DFT results

CsRb2AlF6 (space group R-3m) by DFT-r2SCAN → basal-plane hole effective mass 11 m₀, m_h* (∥ c) 46 m₀
trigonal KNaCeCl6 (potassium sodium cerium chloride) (space group #163) by r²SCAN+rVV10 → basal-plane hole effective mass 32 m₀, m_h* (∥ c) 8.6 m₀
triclinic C18H20Br2N4O6 (space group #2) by r²SCAN+rVV10 → effective hole mass along a direction 8 degrees from the crystallographic b axis 6.4 m₀, effective hole mass along a direction 6° from the a axis 12 m₀
triclinic CoMnV4O12 (cobalt manganese vanadium oxide) (space group #1) by r²SCAN+U → effective hole mass along a direction 22° from the a axis 16 m₀, hole effective mass at 9° from [01−1] 29 m₀, hole effective mass at 12° from [1−1−1] 35 m₀